compound, space group, case, functional, result
ZnSr2O3, No. 71, -, DFT-r2SCAN, volumetric mass density 5.486 g/cm3; average distance from each atom to its closest neighbor 2.313 Å; unit-cell parameter a 3.384 Å; b 5.032 Å; cell length c 10.26 Å; average distance from the Sr site to its 6 nearest neighbors 2.509 Å
PtIrNb6, No. 200, -, DFT-HSE06, cell volume per atom 17.0 Å3/atom
Zn0.625Mg0.375TiO3, R-3, random alloy, DFT-r2SCAN, E_mix -0.9 meV atom⁻¹; ΔH_mix/[x(1 − x)] -0.018 eV per shared site; volumetric mass density 4.71 g/cm3; V/V_Vegard − 1 0.0 %
Ti5TaPt2, P-4m2, -, DFT-r2SCAN, computed band gap 0.00 eV